First-principles data

compound, symmetry, theory, density of states at the Fermi energy including spin-orbit interaction [per eV per atom], spin-orbit-corrected cohesive energy E_coh [eV per atom]
Y2RuIrAl, Imm2, r2SCAN, 0.47, 5.61